[PET-MAD, harmonic, on a structure that the potential relaxed and DFT didn't] trigonal ordered Sc0.2In0.8N (P3m1): MLIP-predicted lowest ω_opt(Γ) (< 0 if imaginary) = 9 cm^-1, MLIP highest zone-center phonon frequency without the non-analytical correction = 605 cm^-1, lowest vibrational wavenumber among modes that double the unit cell (machine-learned force field, negative when imaginary) = 4 cm^-1, frequency of the most unstable phonon mode with a machine-learned interatomic potential (negative, or 0 if all modes are stable) = 0 cm^-1, maximum phonon frequency (machine-learning potential) = 655 cm^-1, average phonon frequency from a machine-learning interatomic potential = 339 cm^-1
[a learned potential, harmonic, on a structure that the potential relaxed and DFT didn't] LiCu2PS4 (Pmn21): MLIP-predicted lowest ω_opt(Γ) (< 0 if imaginary) = 61 cm^-1, MLIP highest zone-center phonon frequency without the non-analytical correction = 561 cm^-1, lowest vibrational wavenumber among modes that double the unit cell (machine-learned force field, negative when imaginary) = 54 cm^-1, frequency of the most unstable phonon mode with a machine-learned interatomic potential (negative, or 0 if all modes are stable) = 0 cm^-1, maximum phonon frequency (machine-learning potential) = 588 cm^-1, average phonon frequency from a machine-learning interatomic potential = 258 cm^-1